1. cubic WN2 (tungsten dinitride) [Fd-3m, #227]: r2SCAN + SOC (remark: The undoped crystal's own electrons and holes change the coefficient by 10 μV/K or more up to 10¹⁸ per cm³ at 900 K, and the second set's often at heavier doping and lower temperature too. Those values hang on the gap, and on giving electrons and holes the same relaxation time. r2SCAN usually makes a gap too narrow. HSE06 gives these bands a gap of 1.36 eV) intrinsic carrier density at 600 K 1.4e+16 cm^-3, intrinsic carrier density at 900 K 4.7e+17 cm^-3